| formula | symmetry | theory | cell volume V (Z = 2) [Å³] |
|---|---|---|---|
| Ni2MnGa intermetallic | #139 | SevenNet-l3i5 (machine-learned potential) | 97.20 |